Computed values

Formula & Space group & Method & Result \\
\hline
TiNb₂AlC₂ & P6₃/mmc & LDA & unit cell volume 151.3 Å³; number of formula units Z 2 \\
TeAs₂ & P3̄m1 & rev-vdW-DF2 & unit cell volume (Z = 3) 225.3 Å³; volume per atom 25.04 Å³ \\
Zr3S & P6322 & PBEsol & unit cell volume 168.6 Å³; number of atoms in the cell 8 \\
HfVSe₄ & P2/m & PBE+D3(BJ) & unit cell volume 128.7 Å³; number of formula units Z 1 \\